First-principles data

## Nb3Mn2Pd (space group P4/mmm)
MS0 results
conventional cell volume (6 atoms): 89.45 Å³

## orthorhombic GaAlBP3 (space group Imm2, #44)
r²SCAN results
volume of the unit cell: 207.6 Å³
number of atoms in the cell: 12